First-principles data

CdO4PRb (space group No. 11); r2SCAN shifted to the HSE06 gap; refractive index extrapolated to infinite wavelength: 1.64; electronic part of the relative permittivity (εel): 2.69; real refractive index (589 nm): 1.66; Δn(λ → ∞): 0.036; birefringence value (Δn) at λ = 589 nm: 0.038; Abbe number Vd: 60